Bi3O2Se3 (space group I4/mmm, #139) was studied in r²SCAN+D4, where its average volume per atom equals 22.6 A^3/atom.
Sn2Ga4Sr3 (space group C2/m, #12) was studied in r2SCAN, where its imaginary part of the interband dielectric function at 3 eV equals 15 and its imaginary part of the interband dielectric function at 5 eV equals 5.8.
monolayer α-In2Se3 (tetrahedral In down) on TiS2 was studied in r²SCAN+rVV10, where its rigid work of separation equals 0.244 J/m², its vertical separation dz at the interface equals 3.32 Å, its WF of the contact equals 5.92 eV and its sheet-induced vacuum level shift equals 0.729 eV.
Within r²SCAN+U, WLi5O5 (space group C2/m, #12) is found to have a b-axis hole effective mass of 1.9 m_0 and a [10−1] hole mass of 28 m_0.